compound	symmetry	theory	r²SCAN energy gap with spin-orbit interaction [eV]
Na₂MgTe₂	Ibam	r2SCAN + SOC	2.64
C₂₄H₂₆O₆S₂	P-1	r2SCAN + SOC	3.03
Zn(AsF₆)F	Imma	r2SCAN + SOC	4.57
RuTeSe	P2₁3	r2SCAN + SOC	0.53
RbAuI₆	P-1	r2SCAN + SOC	0.74
C₁₅H₁₁NO₃	P-1	r2SCAN + SOC	2.93
RbLiHgBr₄	P2₁/m	r2SCAN + SOC	2.54
Ca₃TaN₃	Cmcm	r2SCAN + SOC	0.96